{"formula": "AlCoY4", "sg": "F-43m, #216", "xc": "DFT-r2SCAN", "mean spins within spheres (Co) [μB]": 0.60}